With r2SCAN, we obtain for AgNi4Se8 (F-43m, #216) a colour CIELAB (L*) of 74, a colour CIELAB (a*) of 2, a colour CIELAB (b*) of 5 and a colour CIELAB (C*) of 5.
With r2SCAN, we obtain for Rh2Te (P-62m) a colour CIELAB (L*) of 77, a colour CIELAB (a*) of 1, a colour CIELAB (b*) of -2 and a colour CIELAB (C*) of 3.
Calculations on Zr2TeSe (P4mm, #99) with r2SCAN yield a colour CIELAB (L*) of 74, a colour CIELAB (a*) of -2, a colour CIELAB (b*) of 7 and a colour CIELAB (C*) of 7.
Calculations on SrCaPtAu (F-43m, #216) with r2SCAN yield a colour CIELAB (L*) of 80, a colour CIELAB (a*) of -3, a colour CIELAB (b*) of 4 and a colour CIELAB (C*) of 5.
Calculations on Yb (Fm-3m) with r2SCAN yield a colour CIELAB (L*) of 81, a colour CIELAB (a*) of -1, a colour CIELAB (b*) of 1 and a colour CIELAB (C*) of 1.
Calculations on CaYRu4 (F-43m, #216) with r2SCAN yield a colour CIELAB (L*) of 88, a colour CIELAB (a*) of -2, a colour CIELAB (b*) of 5 and a colour CIELAB (C*) of 5.
Calculations on Ta2NbMo5 (I4/mmm) with r2SCAN yield a colour CIELAB (L*) of 79, a colour CIELAB (a*) of 2, a colour CIELAB (b*) of -1 and a colour CIELAB (C*) of 2.
Calculations on RhIrPt (P3m1) with r2SCAN yield a colour CIELAB (L*) of 91, a colour CIELAB (a*) of 0.00, a colour CIELAB (b*) of 2 and a colour CIELAB (C*) of 2.
With r2SCAN, we obtain for LiRh2Be2 (P4/mbm) a colour CIELAB (L*) of 74, a colour CIELAB (a*) of 3, a colour CIELAB (b*) of -1 and a colour CIELAB (C*) of 3.
With r2SCAN, we obtain for La2Ir4Ge3Sb (P-4m2, #115) a colour CIELAB (L*) of 74, a colour CIELAB (a*) of -2, a colour CIELAB (b*) of 5 and a colour CIELAB (C*) of 5.
With r2SCAN, we obtain for NaPbTi2O6 (C2/c) a colour CIELAB (L*) of 47, a colour CIELAB (a*) of -4, a colour CIELAB (b*) of -4 and a colour CIELAB (C*) of 6.
With r2SCAN, we obtain for protactinium dicarbide (I4/mmm, #139) a colour CIELAB (L*) of 69, a colour CIELAB (a*) of 1, a colour CIELAB (b*) of 9 and a colour CIELAB (C*) of 10.
Calculations on YAsO (Imm2) with r2SCAN yield a colour CIELAB (L*) of 76, a colour CIELAB (a*) of -5, a colour CIELAB (b*) of 8 and a colour CIELAB (C*) of 9.
Calculations on Sc3Zr3TaN8 (R-3m) with r2SCAN yield a colour CIELAB (L*) of 43, a colour CIELAB (a*) of -1, a colour CIELAB (b*) of -26 and a colour CIELAB (C*) of 26.
Calculations on La4AuAl3 (P4/mmm, #123) with r2SCAN yield a colour CIELAB (L*) of 82, a colour CIELAB (a*) of 2, a colour CIELAB (b*) of -2 and a colour CIELAB (C*) of 3.
Calculations on SrYIn2 (P4/mmm, #123) with r2SCAN yield a colour CIELAB (L*) of 83, a colour CIELAB (a*) of -2, a colour CIELAB (b*) of 2 and a colour CIELAB (C*) of 3.